r²SCAN predicts that intermetallic Ni3Ga7 (Im-3m, cubic) has a bulk elastic modulus of 118 GPa.
r2SCAN+rVV10 gives RbSb2Se4 (P-1, triclinic) a bulk elastic modulus of 22 GPa.
r²SCAN gives cubic PbTiO3 (Pm-3m) a bulk elastic modulus of 193 GPa. When PbTiO3 (tetragonal perovskite, P4mm) is measured, the bulk modulus is 82.4 GPa (Birch-Murnaghan fit, K0' assumed 4.0, X-ray diffraction compression).
MACE-MPA-0 (machine-learned potential) gives Cs2TiCl4IBr (I4mm, tetragonal) a bulk elastic modulus of 6 GPa.
r²SCAN gives titanium iron antimonide (Ti5FeSb2) (I4/mcm, tetragonal) a bulk elastic modulus of 123 GPa.
r2SCAN+rVV10 predicts that Ba3NbP3O (Pnma, orthorhombic) has a bulk elastic modulus of 46 GPa.
EAM (force field) gives intermetallic CoAgCu3 (R3m, rhombohedral) a bulk elastic modulus of 122 GPa.
r2SCAN+rVV10 gives ScGa2 (Imma) a bulk elastic modulus of 93 GPa.
r2SCAN+rVV10 gives SrCaZnSbAs (Cmc21, orthorhombic) a bulk elastic modulus of 46 GPa.
r2SCAN+rVV10 predicts that intermetallic Ba6Pt2Cu (C2/m, monoclinic) has a bulk elastic modulus of 13 GPa.
r²SCAN gives copper manganese hafnium sulfide (Cu2MnHfS4) (I-42m, tetragonal) a bulk elastic modulus of 75 GPa.
r2SCAN+rVV10 predicts that PtI2Cl2 (Cmmm) has a bulk elastic modulus of 27 GPa.
r²SCAN gives ordered Y4Sn2.5Ge0.5 (I-4, tetragonal) a bulk elastic modulus of 64 GPa.
r²SCAN predicts that yttrium nickel germanide (Y2Ni2Ge) (C2/c, monoclinic) has a bulk elastic modulus of 103 GPa.
PBEsol predicts that intermetallic ScMgCuAu (F-43m, cubic) has a bulk elastic modulus of 99 GPa.
r²SCAN predicts that SrCa2Zn2 (P4/mbm) has a bulk elastic modulus of 27 GPa.